Task: estimate the HSE06 hybrid DFT result for GdBrF2 (space group No. 166).
Answer: calculated smallest direct gap 6.10 eV and calculated E_gap with SO coupling 5.74 eV

Q: What does r2SCAN meta-GGA give for FeSe2 (space group P-421m)?
A: The calculated smallest direct gap is 0.55 eV.